Be10Al2C5N2 (P-3m1); DFT-r2SCAN; ΔEf -0.5 eV/atom
niobium molybdenum nitride Nb3MoN4 (P-6m2); DFT-PBEsol; ΔEf -1.1 eV/atom